Simulation summary

| formula | symmetry | method | calculated minimum direct energy gap [eV] | calculated SOC-corrected band gap [eV] |
|---|---|---|---|---|
| monoclinic Pb2GaNbO6 (lead gallium niobium oxide) | Cm, No. 8 | HSE06 | 3.31 | 3.30 |